Computed values

[r2SCAN+rVV10] UBr2Cl2 (space group C2/m, no. 12): vib. entropy (50 K) = 45.0 J/(mol K), vib. entropy (100 K) = 96.5 J/(mol K), vib. entropy (200 K) = 169.0 J/(mol K), vib. entropy (298 K) = 215.5 J/(mol K), vib. entropy (600 K) = 300.5 J/(mol K), vib. entropy (1000 K) = 364.0 J/(mol K)
[PBEsol+DMFT] Zr2TiGa2 (space group P4/mbm, no. 127), (101)-oriented surface, 5.0 Å slab: linear specific heat coefficient γ = 10.555 mJ/(mol K²)
[r2SCAN meta-GGA] Rb2Cu3AcF12 (space group R-3m, no. 166): E_above_hull = 25 meV atom⁻¹, atomisation energy per atom = 4.22 eV atom⁻¹, N(EF) = 0.04 per eV per atom, bare electronic specific heat coefficient γ = 1.8 mJ/(mol K²), density ρ = 5.00 g/cm³, heat of formation with spin-orbit effects included = -2.709 eV atom⁻¹
[PBEsol+DMFT] RuAl4 (space group P-6m2, no. 187), at the lattice parameters of AgAl4: linear specific heat coefficient γ = 5.990 mJ/(mol K²)
[r2SCAN+rVV10] BaZrAs (space group P4/nmm): E_above_hull = 117 meV atom⁻¹, atomisation energy per atom = 4.77 eV atom⁻¹, N(EF) = 0.42 per eV per atom, bare electronic specific heat coefficient γ = 2.97 mJ/(mol K²), density ρ = 5.16 g/cm³
[r2SCAN meta-GGA] YPt2GeSi (space group P4/nmm, no. 129): E_above_hull = 0.0 meV atom⁻¹, atomisation energy per atom = 5.87 eV atom⁻¹, N(EF) = 0.49 per eV per atom, bare electronic specific heat coefficient γ = 5.75 mJ/(mol K²), density ρ = 10.82 g/cm³, heat of formation with spin-orbit effects included = -1.047 eV atom⁻¹
[r2SCAN meta-GGA] Y2Pd21Si6 (space group Fm-3m): E_above_hull = 1 meV atom⁻¹, atomisation energy per atom = 4.95 eV atom⁻¹, N(EF) = 0.47 per eV per atom, bare electronic specific heat coefficient γ = 31.9 mJ/(mol K²), density ρ = 9.57 g/cm³
[r2SCAN meta-GGA] Nb2VAuN (space group P4/mmm, no. 123): E_above_hull = 67 meV atom⁻¹, atomisation energy per atom = 5.80 eV atom⁻¹, N(EF) = 0.83 per eV per atom, bare electronic specific heat coefficient γ = 9.85 mJ/(mol K²), density ρ = 10.26 g/cm³, heat of formation with spin-orbit effects included = -0.671 eV atom⁻¹